Computed values

- Ac₂SrS₄ (Cc): DFT (r2SCAN) total spin moment per formula unit 0.00 μB
- Ti₇B₃ (P6₃/mcm): DFT (r2SCAN) total spin moment per formula unit 0.00 μB
- CrRuF6 (R-3): r2SCAN+U total spin moment per formula unit 2.0 μB
- V₈TiHf₃ (Cm): DFT (r2SCAN) (remark: the magnetic order is undecided) total spin moment per formula unit 4.07 μB